Calculated properties

1. YRu3B2 (P6/mmm, #191): DFT (PBE) conventional cell volume (6 atoms) 79.44 Å³
2. SnGe6Si (P3m1, #156): GFN1-xTB (tight binding) volume of the conventional unit cell (8 atoms) 199.9 Å³
3. TiV2C2 (C2/m, #12): HSE12s volume of the unit cell (Z = 2) 107.2 Å³
4. Bi2(SO4)3 (bismuth sulfate) (P21/c, #14): DFT (r2SCAN) volume of the conventional unit cell (68 atoms) 1023 Å³
5. Si5O7(BO3)2 (P-6, #174): DFT (r2SCAN) unit cell volume 380.8 Å³, number of atoms in the cell 20, volume per atom 19.04 Å³
6. CdBrF (Pnma): DFT (r2SCAN) unit cell volume (12 atoms) 268.3 Å³
7. ZnCoO2 (P3m1): r2SCAN+U conventional cell volume 95.04 Å³, number of formula units Z 2
8. TlYNbO2 (P1): DFT (r2SCAN) conventional cell volume (80 atoms) 1450 Å³
9. NaCoSeCl (P4/nmm): r2SCAN+rVV10 unit cell volume (Z = 2) 167.0 Å³
10. AlB2 (aluminum diboride) (P6/mmm, #191): OFR2 conventional cell volume 25.66 Å³, number of formula units Z 1
11. Ru2Ni (I4/mmm, #139): DFT (PBEsol) unit cell volume (Z = 2) 74.97 Å³
12. Cd2MgSTe2 (I-4m2): DFT (PBEsol) cell volume (Z = 2) 365.5 Å³, volume per atom 30.46 Å³
13. Cu2In2Se2TeS (P1): DFT (r2SCAN) unit cell volume 200.1 Å³, number of formula units Z 1
14. Be2Zn4TeS2Se3 (Cm, #8): PET-OMat-S (machine-learned potential) volume of the unit cell 508.8 Å³, number of atoms in the cell 24
15. Sn2S3Te (Pmc21, #26): r2SCAN+D3(BJ) unit cell volume 310.2 Å³, number of formula units Z 2
16. AuCo2Sn (P-6m2, #187): DFT (PBEsol) unit cell volume 65.22 Å³, number of atoms in the cell 4